DFT results

## W2Fe2O9 [C2/c]
r²SCAN+U results
net spin moment: 0.00 μ_B/atom

## TiCa2O4 [Fddd]
r2SCAN results
dimensionless Fröhlich coupling strength for electrons: 2.42
e⁻ polaron binding energy: 159 meV
electron polaron effective mass: 1.1 m_0
mean polar LO phonon energy: 64 meV

## Fe9Nb2Sc [R-3m]
r2SCAN results
Drude plasma energy ħΩ_p: 2.68 eV
root mean square (RMS) electron velocity on the Fermi surface: 2.63 ×10⁵ m/s
product of electrical resistivity ρ and carrier mean free path λ: 19.5 ×10⁻¹⁶ Ω m²
lowest Drude plasma frequency: 2.16 eV
plasma frequency along the direction where it is highest: 2.91 eV
resistivity scaling figure of merit ρλ for the best axis: 16.8 ×10⁻¹⁶ Ω m²

## LiNiNbO4 [P4122], temperature: 300
r²SCAN+U results
remark: without scattering by spins
lattice thermal conductivity along the most conductive direction at room temperature (BTE, r2SCAN+U): 5.14 W m-1 K-1
average lattice thermal conductivity of the isotopically pure crystal at room temperature (BTE, r2SCAN+U): 4.79 W m-1 K-1
κ_ph,a (300 K, r2SCAN+U BTE): 4.58 W m-1 K-1
r2SCAN+U phonon thermal conductivity in the b direction at room temperature from the Boltzmann transport equation: 4.58 W m-1 K-1
c-axis lattice thermal conductivity at room temperature from the Boltzmann transport equation with r2SCAN+U: 5.14 W m-1 K-1

## tungsten mononitride (WN) [P-62m]
PBEsol results
average DOS within approximately ±0.2 eV of the Fermi level: 0.812 states/eV per atom
unscreened plasma energy averaged over polarisation directions: 5.268 eV
in-plane Drude plasma frequency: 5.210 eV
ω_p ∥ c: 5.381 eV
bulk resistivity × MFP, directional mean: 7.257 10⁻¹⁶ Ω m²
product of resistivity and electron mean free path in the ab plane: 8.093 10⁻¹⁶ Ω m²

## LiSbS2 [C2/c]
r2SCAN results
d_NN(Sb–S): 2.46 Å
d_NN(Li–S): 2.69 Å

## BaPtIn [P213]
r2SCAN results
principal EFG component V_zz at the Ba site: 1.99 ×10²¹ V/m²
asymmetry parameter η of the Ba EFG tensor: 0.00
absolute value of eQV_zz/h at the barium nucleus: 11.3 MHz
highest nuclear quadrupole resonance frequency of barium: 5.67 MHz
principal EFG component V_zz at the In site: 20.8 ×10²¹ V/m²
asymmetry parameter η of the In EFG tensor: 0.00

## FePd12Cu3 [P4/mmm]
r2SCAN results
ρλ figure of merit along the worst transport axis: 10.2 ×10⁻¹⁶ Ω m²
current spin polarisation P: 39 %